vdW-DF2 gives lithium silver fluoride (LiAgF2) (space group No. 166) a unit cell volume (hexagonal axes) of 160.8 Å³ and a number of atoms in the cell of 12.
PET-OMAD-S (machine-learned potential) gives rock-salt HfC (space group Fm-3m) a unit cell volume of 98.00 Å³, a number of atoms in the cell of 8 and a volume per atom of 12.25 Å³.